First-principles data

Within r2SCAN+rVV10, K5CoPoO2 (P4/mmm) is found to have a θCW of -22 K.
Fe6OF11 (Cm) was studied in r2SCAN+U, where its θCW equals -261 K.